* CsCuZrS3 (Cmcm): HSEsol unit-cell volume (24 atoms) 557.0 Å³
* Ca2CdTe3 (Immm): DFT (r2SCAN) cell volume V (12 atoms) 375.4 Å³, volume per atom 31.28 Å³
* Hg2 O8 Pd2 Pt1 (C2/m, no. 12): MACE-MPA-0 (machine-learned potential) cell volume V (Z = 2) 357.6 Å³, volume per atom 13.76 Å³
* cubic dimagnesium stannide: PET-OMAD-S (machine-learned potential) unit cell volume (12 atoms) 305.9 Å³, volume per atom 25.49 Å³
* chalcopyrite MgSnAs2 (I-42d): HSEsol volume of the unit cell 432.5 Å³, number of formula units Z 4, volume per atom 27.03 Å³
* BaPdZnAl (R3m): DFT (r2SCAN) unit cell volume (hexagonal axes) 298.6 Å³, number of formula units Z 3
* Ni1 Pt1 (Cmm2, no. 35): DFT (r2SCAN) conventional cell volume (Z = 12) 318.7 Å³
* titanium(IV) oxide-B: DFT (r2SCAN) conventional cell volume (24 atoms) 285.4 Å³
* Cd3 O5 Sr2 (Cmmm, no. 65): BEEF-vdW volume of the conventional unit cell (Z = 2) 339.3 Å³
* P2Pd (I4/mmm): vdW-DF-C09 volume of the conventional unit cell 89.89 Å³, number of formula units Z 2, volume per atom 14.98 Å³
* α2-trititanium aluminide: hybrid DFT (HSE06) volume of the unit cell (Z = 2) 131.4 Å³
* Ba1 Hg1 Pb1 Sr1 (F$\bar{4}$3m, no. 216): DFT (PBEsol) unit cell volume (Z = 4) 548.6 Å³
* Cd2 Mg4 Se1 Te5 (P1, no. 1): DFT (r2SCAN) unit cell volume 396.1 Å³, number of atoms in the cell 12
* Ge6 S5 Te1 (Cm, no. 8): rev-vdW-DF2 conventional cell volume (Z = 2) 546.9 Å³, volume per atom 22.79 Å³
* Hg3 S1 Se3 Te2 Zn3 (Cm, no. 8): DFT (PBEsol) unit cell volume (24 atoms) 643.6 Å³
* zinc blende cadmium(II) telluride (F$\bar{4}$3m, no. 216): SevenNet-l3i5 (machine-learned potential) volume of the conventional unit cell 290.9 Å³, number of formula units Z 4
* H2 La2 Mn4 Si3 (I4/mmm, no. 139): DFT (r2SCAN) volume of the conventional unit cell 376.0 Å³, number of atoms in the cell 22
* copper monoxide (P6$_{3}$mc, no. 186): DFT (PBE) conventional cell volume 47.21 Å³, number of formula units Z 2, volume per atom 11.80 Å³
* hexagonal PtPb: rVV10 cell volume V 96.08 Å³, number of atoms in the cell 4
* Zr3NbPd4Ga4 (Cm): PET-OMat-S (machine-learned potential) cell volume V 407.9 Å³, number of formula units Z 2, volume per atom 17.00 Å³
* Ag1 Ni5 Rh3 (Fmm2, no. 42): PET-OMat-S (machine-learned potential) unit-cell volume 460.8 Å³, number of atoms in the cell 36
* Ge1 Mn1 O1 (Pmn2$_{1}$, no. 31): DFT (r2SCAN) volume of the conventional unit cell (Z = 2) 82.08 Å³, volume per atom 13.68 Å³
* Al4 Cu2 Mo1 Nb1 (C2, no. 5): BEEF-vdW unit cell volume 718.7 Å³, number of atoms in the cell 48
* Al3Mo2 (Fmmm): EAM (force field) (remark: doubtful: it relaxed to a cell whose proportions differ from the given one's by over 8%) cell volume (Z = 4) 338.9 Å³